Formula, Space group, Case, Theory, Remark, "Percentage of magnetic-ion-derived states at the poorer edge of the DMFT gap E_g, reported as 0 if E_g is zero or set by a wide band [%]"
Nb2V3Sb4, No. 12, "double counting: fixed, bands: pbesol, kelvin: 600", PBEsol+DMFT at 600 K with a fixed double counting, -, 0.00
Ho3Fe4Ge4, No. 71, "double counting: fixed, kelvin: 600", r2SCAN+DMFT at 600 K with a fixed double counting, 4f levels left out, 0.00
Fe2Co3Al, No. 65, "double counting: fixed, bands: r2scan, kelvin: 600", r2SCAN+DMFT at 600 K with a fixed double counting, -, 0.00
MgNi6Ga, No. 123, "double counting: fixed, bands: pbesol, kelvin: 600", PBEsol+DMFT at 600 K with a fixed double counting, -, 0.00
CoNi3, No. 51, "double counting: fixed, kelvin: 600", r2SCAN+DMFT at 600 K with a fixed double counting, -, 0.00
Co2Mn3O8, Pmn21, -, PBEsol+DMFT at 600 K, -, 28
FeCo3Ni2, P-62m, "double counting: fixed, bands: r2scan, kelvin: 600", r2SCAN+DMFT at 600 K with a fixed double counting, -, 0.00
LiBa2ZnFeN3, No. 9, -, PBEsol+DMFT at 600 K, -, 31
Co2Ni5, C2/c, -, r2SCAN+DMFT at 600 K with a fixed double counting, -, 0.00
Cu2NiAlSe4, I-4, "double counting: fixed, bands: pbesol, kelvin: 600", PBEsol+DMFT at 600 K with a fixed double counting, -, 0.00
MgFeGe, P4/nmm, "j: 0.95, double counting: fixed, bands: r2scan, kelvin: 600", r2SCAN+DMFT at 600 K with J = 0.95 eV and a fixed double counting, -, 0.00
Ti5Co2Pd13, No. 12, "u: 7.9, double counting: fixed, bands: pbesol, kelvin: 600", PBEsol+DMFT at 600 K with U = 7.9 eV and a fixed double counting, -, 0.00
ScCo2Sn, No. 139, "u: 7.2, double counting: fixed, bands: pbesol, kelvin: 600", PBEsol+DMFT at 600 K with U = 7.2 eV and a fixed double counting, -, 0.00
Ti5Co2GaC5, No. 123, "double counting: fixed, bands: r2scan, kelvin: 600", r2SCAN+DMFT at 600 K with a fixed double counting, -, 0.00
CaRh5P3, No. 63, -, r2SCAN+DMFT at 600 K with a fixed double counting, -, 0.00
CoPt3, No. 221, "double counting: fixed, bands: r2scan, kelvin: 600", r2SCAN+DMFT at 600 K with a fixed double counting, -, 0.00
Nb4V2Si5, No. 72, -, PBEsol+DMFT at 600 K with a fixed double counting, -, 0.00
Ti4VO5, No. 12, "double counting: following, bands: r2scan, kelvin: 600", r2SCAN+DMFT at 600 K, -, 0.00
Ti3C2 MXene, P63/mmc, -, r2SCAN+DMFT at 600 K with a fixed double counting, -, 0.00
Co3Al2B2, No. 65, -, r2SCAN+DMFT at 600 K with a fixed double counting, -, 0.00
YCo2Si, Pnma, "double counting: fixed, bands: r2scan, kelvin: 600", r2SCAN+DMFT at 600 K with a fixed double counting, -, 0.00
Sr2Ir3O8, C2/m, -, r2SCAN+DMFT at 600 K, -, 0.00
Ti5ON4, Immm, -, PBEsol+DMFT at 600 K with a fixed double counting, -, 0.00
Mg3VO4, No. 166, -, r2SCAN+DMFT at 600 K, -, 91